r2SCAN+rVV10 gives ordered ZrS$_{1.5}$Se$_{0.5}$ in Pm a formation energy from the elements of -1.80 eV/atom.
r2SCAN+SOC gives n-type conduction in CaF$_{4}$Zn in I4$_{1}$/a a maximum PF/τ at 300 K of 3.2 ×10¹⁰ W/(m K² s), a maximum PF/τ at 600 K of 8.8 ×10¹⁰ W/(m K² s) and a maximum PF/τ at 900 K of 16 ×10¹⁰ W/(m K² s).
r2SCAN gives Bi2Ge2O7 in P21/c a bulk modulus K of 39 GPa.
rev-vdW-DF2 predicts that CaCu$_{6}$Si$_{2}$ in P4/mmm has an electronic DOS in a window of about ±0.4 eV centered on the Fermi energy of 0.292 states/eV per atom.